Calculated properties

When ScW (P4/nmm) is calculated with GGA-PBEsol, the unit cell volume is 76.77 Å³ and the number of atoms in the cell is 4. When MoNbSi4 (Cmme, #67) is calculated with GGA-PBE, the unit cell volume is 341.2 Å³ and the number of atoms in the cell is 24. When Ga2Ge3N4 (P1, #1) is calculated with r²SCAN, the unit cell volume (Z = 1) is 115.8 Å³. When Ni2NBr (P-6m2) is calculated with GGA-PBE, the unit cell volume is 51.21 Å³ and the number of formula units Z is 1. When Ag2Zn3Al (R-3m) is calculated with vdW-DF-cx, the unit cell volume (hexagonal axes, 18 atoms) is 276.6 Å³. We ran r²SCAN on CdSnSr (Pnma, #62) and found that its unit cell volume (Z = 4) is 350.0 Å³ and its volume per atom is 29.17 Å³. When Ga2Al2Sb3As (C2) is calculated with PET-OMat-S (machine-learned potential), the volume of the conventional unit cell is 909.5 Å³ and the number of formula units Z is 4. When HS2Sc (Cmc21, #36) is calculated with vdW-DF3-opt2, the volume of the conventional unit cell is 308.8 Å³ and the number of atoms in the cell is 16. When CdScZr4 (Cmmm, #65) is calculated with PET-MAD-S 1.6 (machine-learned potential), the cell volume V is 273.9 Å³, the number of atoms in the cell is 12 and the volume per atom is 22.83 Å³. We ran PET-MAD-S 1.6 (machine-learned potential) on AsAuNa2 (Cmcm, #63) and found that its volume of the conventional unit cell is 361.7 Å³, its number of formula units Z is 4 and its volume per atom is 22.61 Å³. We ran HSE on BaGeO5Sr2 (I4/mcm, #140) and found that its unit cell volume (Z = 4) is 558.0 Å³. We ran r2SCAN+U on Cr2O11P3 (C2/c, #15) and found that its volume of the unit cell (Z = 4) is 763.5 Å³ and its volume per atom is 11.93 Å³.